## rhombohedral Gd$_2$TeI$_2$ [R$\bar{3}$m]
r²SCAN+rVV10 results
N(E$_F$) with SOC: 0.33 per eV per atom

## orthorhombic Mg$_5$AgAu$_2$ [Pbam]
r2SCAN results
N(E$_F$) with SOC: 0.29 per eV per atom

## orthorhombic TaCrAl [Imma]
r2SCAN results
N(E$_F$) with SOC: 0.61 per eV per atom
atomisation energy per atom including spin-orbit effects: 5.05 eV atom⁻¹

## tetragonal BaLaAu$_4$ [I$\bar{4}$m2]
r2SCAN results
N(E$_F$) with SOC: 0.55 per eV per atom

## orthorhombic Rh$_2$Ir$_3$Pt$_2$ [Cmmm]
r2SCAN results
N(E$_F$) with SOC: 1.14 per eV per atom
atomisation energy per atom including spin-orbit effects: 5.67 eV atom⁻¹

## monoclinic Ba$_2$Pt$_3$NbO$_{12}$ [C2]
r2SCAN results
N(E$_F$) with SOC: 0.25 per eV per atom

## cubic Fr$_2$AgAmI$_6$ [Fm$\bar{3}$m]
r²SCAN+rVV10 results
N(E$_F$) with SOC: 0.59 per eV per atom

## monoclinic Rb$_2$Hg$_2$PuTe$_4$ [C2/m]
r²SCAN+rVV10 results
N(E$_F$) with SOC: 0.41 per eV per atom